[rev-vdW-DF2] ScIn2AlN4 in No. 160: volume of the unit cell (hexagonal axes) = 272.2 Å³, number of formula units Z = 3
[DFT (PBE)] Li4GeSiS6 in Cm: volume of the conventional unit cell = 492.1 Å³, number of formula units Z = 2
[SevenNet-l3i5 (machine-learned potential)] HfNbAlC in No. 186: unit cell volume = 125.4 Å³, number of formula units Z = 2
[r2SCAN meta-GGA] Mg2TeSe in P-4m2: volume of the conventional unit cell (4 atoms) = 119.4 Å³, volume per atom = 29.86 Å³